Simulation summary

crystal; symmetry; system; theory; remark; result; expt.
RbK4CuO2Se; P4/mmm; barium atom occupying a rubidium lattice site (Ba_Rb), 1 in 4; r2SCAN; doubtful; "cell spin magnetic moment 0.253 μB; maximum local spin moment 0.003 μB"; -
Sc11Al2Ge8; I4/mmm; -; r2SCAN; -; "electric field gradient Vzz at Al -1.50 ×10²¹ V/m²; asymmetry parameter of the electric field gradient at Al 0.82; size of the Al NMR quadrupolar coupling CQ 5.32 MHz; frequency of the uppermost Al NQR line 1.45 MHz"; -
Ta2Mo2O11; R-3m; holes; HSE06+SOC; -; "thermopower S with 1e+18 carriers/cm³ at 900 K 850 μV K⁻¹; thermopower S with 1e+19 carriers/cm³ at 900 K 651 μV K⁻¹; thermopower S with 1e+20 carriers/cm³ at 900 K 453 μV K⁻¹; thermopower S with 1e+21 carriers/cm³ at 900 K 253 μV K⁻¹"; -
Co2CrGa Heusler alloy; -; -; r2SCAN; -; "absorption cross section per unit volume of a small sphere in water from 400 to 700 nm 6.5 μm²/μm³; absorption cross section per unit volume of a small sphere in water from 700 to 1350 nm 4.4 μm²/μm³"; -
Ca2MnO4; I4/mmm; -; HSE06; -; largest absolute integrated magnetization in any Mn atomic sphere 2.50 μB; ordered moment 2 μB (tetragonal, for Mn, 4.2 K)
Sm2Hf2O5S2; I4/mmm; -; r2SCAN; -; E_f -3.41 eV/atom; -
Sn2Nb2O7; C2/m; Ga substituting for Sn, 25% Ga; HSE06; -; "lattice parameter a 7.961 Å; lattice parameter b 7.327 Å; unit-cell parameter c 5.347 Å; mean dopant–neighbour distance over the 4 closest atoms 2.039 Å; per-atom volume change ΔV/V0 -2.515 %"; -
SrCO3; C2/m; -; r2SCAN shifted to the HSE06 gap; -; "n(589 nm) at 31° from c 1.52; index of refraction along b at a wavelength of 589 nm 1.67; principal refractive index at 589 nm (54° from a) 1.70"; SrCO3 (Pnma): refractive index 1.61 (at 589 nm)
CuAl2PSe2; I-4m2; -; HSE12; -; calculated band gap Eg 2.42 eV; -
ZnMoF6; P-31c; -; r2SCAN+U; -; "basal-plane hole effective mass 13 m0; hole effective mass along the c axis 22 m0"; -
Sr3Al4; Immm; -; r2SCAN; -; "reflectance trough wavelength 410 nm; reflectance at the dip 39 %"; -
W3NbC2Si2; P3m1; -; PBEsol; -; bulk elastic modulus 256 GPa; -
Y3Cu4Ge2; P-62m; -; r2SCAN; -; "unscreened plasma energy of the conduction electrons 3.84 eV; minimum principal-axis bare plasma energy ħω_p,min 3.48 eV; lowest plasmon energy 14.52 eV; solar absorptance of an opaque sample 50 %; luminous transmittance T_lum for a 10 nm thin film 27 %; hyperbolic spectral bandwidth Δ(ħω) 0.00 eV"; -
P-62m TaN(11-20)/F-43m AlSb(110) interface, coincidence cell 2; -; -; r2SCAN+rVV10; -; closest atomic contact across the interface 1.87 Å; -
ZnCrF6 (0001); R-3; top layer a half-occupied layer of Zn, then 3 F, from the bulk band edges; r2SCAN+U; -; E_vac − E_CBM 8.43 eV; -
BaCrF5; P212121; at 300 K; r2SCAN+U; -; "frequency at 50% cumulative lattice thermal conductivity for 100 nm grains 49 1/cm; frequency at 90% cumulative lattice thermal conductivity for 100 nm grains 225 1/cm"; -
ScRhAu4; C2/m; -; r2SCAN; -; "orbital-resolved DOS at EF for Sc 3d (eV⁻¹ per Sc atom) 0.65; orbital-resolved DOS at EF for Rh 4d (eV⁻¹ per Rh atom) 1.17; orbital-resolved DOS at EF for Au 5d (eV⁻¹ per Au atom) 0.11"; -
Bi3AmS6; P21/m; -; r2SCAN+rVV10; -; calculated band gap Eg 0.00 eV; -
BeSeO3; Pbca; -; r2SCAN shifted to the HSE06 gap; -; "refractive index na at 589 nm 1.73; index of refraction along b at a wavelength of 589 nm 1.82; refractive index along the c axis at 589 nm 1.88"; -
chalcopyrite AlAgSe₂; -; Ho at the Ag position; r2SCAN with HSE06 band edges; "further charges may be stable; 4f levels left out"; "trap level Et − Ev (0/2+) 1.88 eV; trap depth Ec − Et (0/2+) 0.42 eV"; -
Lu2(CN2)3; R32; -; r2SCAN; -; "E_hull 47 meV/atom; cohesion energy 6.35 eV/atom; D_calc 4.68 g/cm3"; -
MnFe2Ni; P4/mmm; -1.6% biaxial strain in the (001) plane; MEAM (force field); -; "elastic strain energy 3.028 meV/atom; mean in-plane stress (negative in compression) -2.640 GPa"; -
C2/c Cu6Sn5(100) on I41/amd TiO2(101); -; -; r2SCAN+rVV10 with HSE06 band edges; this method failed a lab check: a barrier's change between two metals on one substrate; "barrier height ΦBn 0.23 eV; barrier height ΦBp 3.36 eV"; -
In2Ga2P3Bi; R3m; -; PBEsol; "metallic, and in good metals electrons carry most of the heat; the lattice part leaves out scattering by electrons, so may be too high"; "lowest zone-center optical phonon frequency (negative if imaginary) 31.17 1/cm; Tr(κL)/3 at room temperature 8.515 W/mK; lattice contribution to the thermal conductivity normal to the c axis at room temperature 10.82 W/mK; Tr(κL)/3 at room temperature with zero isotopic mass variance 8.574 W/mK"; -
CoPtGe2; P21/m; -; r2SCAN; -; "11 component of the elastic stiffness tensor in Voigt notation 322 GPa; 12 component of the elastic stiffness tensor in Voigt notation 135 GPa; 13 component of the elastic stiffness tensor in Voigt notation 124 GPa; 22 component of the elastic stiffness tensor in Voigt notation 237 GPa; 23 component of the elastic stiffness tensor in Voigt notation 117 GPa; 33 component of the elastic stiffness tensor in Voigt notation 236 GPa"; -
Sr5SnSe6; C2/m; free holes; r2SCAN+SOC; -; "maximum PF/τ at room temperature 13 ×10¹⁰ W/(m K² s); maximum PF/τ at 600 K 15 ×10¹⁰ W/(m K² s); maximum PF/τ at 900 K 13 ×10¹⁰ W/(m K² s)"; -
PaRuPt2; P4/mmm; -; r2SCAN; -; "platinum 5d occupation number per atom 8.8; EF-referenced center of mass of the occupied Pt 5d partial DOS -3.80 eV"; -
Rb2Pu3TiO12; R-3m; -; r2SCAN; -; cell volume per atom 17.0 Å³ per atom; -
TiCo7; P-6m2; -; PET-OMat-S (machine-learned potential); without LO-TO splitting; highest Γ-point phonon frequency 288 1/cm; -
MgZnSe2; R3m; -; r2SCAN+rVV10; -; "band-gap shift per unit pressure 67.2 meV/GPa; calculated bandgap volume deformation potential αV -3.90 eV; calculated aV (lowest direct gap) -3.90 eV; bulk modulus 58.0 GPa"; -
Hf5MnRh4; P4/mmm; -; r2SCAN; -; electronic density of states at the Fermi level N(EF) 0.59 per eV per atom; -
Li2ZnSnSe4; Pc; -; HSE06; -; calculated minimum direct energy gap 2.61 eV; band gap 1.87 eV (monoclinic)